DFT results

Compound  Space group  Method  CBM effective mass [m0]
yttrium oxyfluoride (YOF)  Fddd, No. 70  r²SCAN  0.58